Computed values

compound	functional	remark	theoretical energy gap of the insulator [eV]
a-Al0.6B0.4O1.5 on a SiGe substrate	dielectric-dependent PBE0	a learned potential made the glass; this method failed its lab check	8.324
a-Ta0.6Si0.4O2.3 on an In2AsP substrate	dielectric-dependent PBE0	a learned potential made the glass; this method failed its lab check	6.378
amorphous Al0.5Y0.5O1.09N0.27 on GaN	dielectric-dependent PBE0	a learned potential made the glass	4.89
amorphous Si0.8Zr0.2O2 on Si	dielectric-dependent PBE0	a learned potential made the glass; this method failed its lab check	8.981
a-Ga0.6Ti0.4O1.46N0.16 on a 4H-SiC substrate	dielectric-dependent PBE0	a learned potential made the glass	4.847
a-Hf0.8Zr0.2O1.71N0.19 on a GaN substrate	dielectric-dependent PBE0	a learned potential made the glass	5.285
a-Dy0.9Si0.1O1.55 on a SiGe substrate	dielectric-dependent PBE0	a learned potential made the glass; this method failed its lab check; 4f levels left out	5.626
amorphous Ge2Sc2O7 on 4H-SiC	dielectric-dependent PBE0	a learned potential made the glass	5.99
a-Si0.8La0.2O1.9 on a single-layer MoTe2 substrate	dielectric-dependent PBE0	a learned potential made the glass; this method failed its lab check	8.169
a-LuTaO4 on a Ge substrate	dielectric-dependent PBE0	a learned potential made the glass; this method failed its lab check	5.969
amorphous Zr0.9La0.1O1.19N0.51 on GaN	dielectric-dependent PBE0	a learned potential made the glass	3.750